Computed values

* ScInN2 (P3m1), Al substituting for Sc (site 2 of 2), 1 in 8: GW (G₀W₀@HSE06) calculated widest gap near the Fermi level 2.225 eV, calculated gap between filled and empty levels 2.225 eV
* Pa6BCl15 (Im-3m): HSE06 calculated least direct gap 0.78 eV